1. GaInN2 (No. 156): mBJ calculated difference between the lowest direct gap and the fundamental band gap in mBJ 0.00 eV